LaFeAl4 (Pmma) by PBEsol+DMFT → Sommerfeld coefficient γ 9.216 mJ/(mol K²)
Pd₃CoPtNi₇ (Pmm2), on the lattice of Fe3CoPtNi7 by PBEsol+DMFT → Sommerfeld coefficient γ 203.6 mJ/(mol K²)